Calculated properties

CoGaTaS5 (P3m1) by r²SCAN+rVV10 → theoretical band-gap energy 0.00 eV
Ba2In4IrPd (Amm2, no. 38) by r2SCAN meta-GGA (remark: metallic, and in good metals electrons carry most of the heat) → K/G 1.94, longitudinal sound velocity 3.16 km s⁻¹, vt 1.75 km s⁻¹, average elastic wave velocity vm 1.95 km s⁻¹, TD 194 K, amorphous limit of the lattice thermal conductivity 0.41 W/(m·K)
AgO6TaTe (P-31c, no. 163), free carriers (electrons) by HSE06+SOC → S at carrier concentration 1e+18 cm⁻³ and T = 600 K -616 μV/K, S at carrier concentration 1e+19 cm⁻³ and T = 600 K -418 μV/K, S at carrier concentration 1e+20 cm⁻³ and T = 600 K -222 μV/K, S at carrier concentration 1e+21 cm⁻³ and T = 600 K -52 μV/K
O4Pd2Ti (P2/m, no. 10) by HSEsol → theoretical band-gap energy 1.10 eV
Ba3MoO6 (R-3) by r2SCAN meta-GGA → m* of holes parallel to the (001) plane 7.6 m_0, c-axis hole effective mass 11 m_0
BaAgF5 (P-1) by r²SCAN+SOC (remark: The undoped crystal's own electrons and holes change the coefficient by 10 μV/K or more up to 10¹⁸ per cm³ at 900 K, and the second set's often at heavier doping and lower temperature too. Those values hang on the gap, and on giving electrons and holes the same relaxation time. r2SCAN usually makes a gap too narrow. HSE06 gives these bands a gap of 2.98 eV) → intrinsic Seebeck coefficient at 900 K 573 μV/K
Cl4NaTl (I41/a, no. 88) by r²SCAN+rVV10 → formation energy relative to the convex hull 10 meV/atom, crystal binding energy relative to isolated atoms 2.79 eV per atom, calculated density 3.95 g/cc, E_form (SOC) -1.321 eV per atom
ScIrF6 (R-3), electrons by HSE06+SOC → largest ratio of power factor to scattering time at 300 K 38 ×10¹⁰ W/(m K² s), largest ratio of power factor to scattering time at 600 K 66 ×10¹⁰ W/(m K² s), largest ratio of power factor to scattering time at 900 K 81 ×10¹⁰ W/(m K² s)
CuFrSe3U (Cmcm, no. 63) by r²SCAN+rVV10 shifted to the HSE06 gap → RI at 589 nm (along a) 2.69, refractive index for 589 nm light polarised parallel to the b-axis 2.31, index of refraction along c at a wavelength of 589 nm 2.89
Ti8C5O3 (R-3m) by r2SCAN meta-GGA → bandwidth of hyperbolic dispersion 0.00 eV, average interband dielectric loss factor ε″ over the 800–2500 nm band 19
HLaPdSb (P3m1, no. 156) by r2SCAN meta-GGA → mean Bader basin volume V_Bader of La 21.9 Å^3, mean Bader basin volume V_Bader of Pd 20.7 Å^3, mean Bader basin volume V_Bader of Sb 29.1 Å^3, mean Bader basin volume V_Bader of H 6.3 Å^3
Tl2Co(H2P2O7)2·2H2O (P-1) by r²SCAN+U → Js 0.094 T
Sb16Te3 (R-3m, no. 166) by r²SCAN+rVV10 → theoretical SOC-corrected band gap 0.00 eV
AgBi3O6 (P21/c, no. 14) by HSE06 hybrid DFT → theoretical minimum direct band gap 2.62 eV, theoretical SOC-corrected band gap 2.46 eV
Ba3ThZr2O9 (P-3m1) by r2SCAN meta-GGA → electron effective mass 0.70 m_0
GeMn2Se4 (Cmmm, no. 65), at the lattice parameters of Mn2SnSe4 by HSE06 hybrid DFT → largest local magnetic moment (spin contribution) 4.582 μB
double perovskite BiNdO6Sr2 by r²SCAN+rVV10 → particle elongation (Gibbs–Wulff construction) 1.01, degree of flatness of the equilibrium particle shape 1.07, Wulff area fraction of the main facet family 28 %, weighted surface energy of the Wulff shape 1.23 J/m^2, E_form (5 nm NP) -2.497 eV per atom, ECS sphericity 0.94
Mg2ZnS3 (P-3m1) by TM → volume 16.8 Å3/atom
ReS8W3 (P-6m2, no. 187), +1.5% (0001) biaxial strain by r2SCAN meta-GGA → electronic DOS in a window of about ±0.4 eV centered on the Fermi energy 0.290 states/eV per atom
Zn2MnO4 (Imma) by r²SCAN+U+rVV10 → calculated density 5.76 g/cc
Ag2AlSc4Tl (R-3m, no. 166) by DFT (PBEsol) → heat of formation -0.37 eV per atom
Fe5Ir3 (Cmmm, no. 65) by r2SCAN meta-GGA → magnitude of the Ir spin magnetic moment with spin-orbit coupling 0.94 μB, net spin moment with SOC 18.51 μB per formula unit
Mn5Al (C2/m) by r2SCAN meta-GGA → average QTAIM charge of Mn -0.07 e, average QTAIM charge of Al 0.36 e
FrHgCmSe3 (Cmcm, no. 63) by r²SCAN+rVV10 → 5d-projected electron count per Hg site in the occupied bands 9.9, VBM-referenced center of mass of the occupied Hg 5d partial DOS -6.63 eV, per-atom curium 6d orbital population (occupied states) 1.9, per-atom curium 5f orbital population (occupied states) 7.2, ε_5f − E_VBM (Cm, occupied states) -2.59 eV, 4p-projected electron count per Se site in the occupied bands 4.8